Task: estimate the r²SCAN+rVV10 result for Fr2NaAs in P6_3/mmc.
Answer: energy above hull 3 meV/atom, density 5.21 g/cm³ and formation energy with spin-orbit coupling -0.448 eV/atom

Task: estimate the r2SCAN result for Pb2GaAlS5 in Cmc21.
Answer: energy above hull 50 meV/atom, cohesive energy 3.84 eV/atom, density 5.51 g/cm³ and formation energy with spin-orbit coupling -0.805 eV/atom

Q: What does r²SCAN+rVV10 give for Ca2IClF2 in P4mm?
A: The energy above hull is 21 meV/atom, the cohesive energy is 4.81 eV/atom, the density is 3.82 g/cm³ and the formation energy with spin-orbit coupling is -3.315 eV/atom.

Task: estimate the r²SCAN+U result for Sr2CeUO6 in P2_1/c.
Answer: energy above hull 0.0 meV/atom and density 6.67 g/cm³